ZrTiPSe2 in P2/m by r2SCAN+D3(BJ) -> cell volume V (Z = 2) 206.7 Å³
monoclinic GaInAg2O4 in P2/m by RPBE -> cell volume V (8 atoms) 114.7 Å³
L12 Zn3Mn by r²SCAN (remark: not the ground state) -> cell volume V (Z = 1) 55.29 Å³
triclinic In2HgTe3Se in P1 by r2SCAN+rVV10 -> cell volume V 234.7 Å³, number of atoms in the cell 7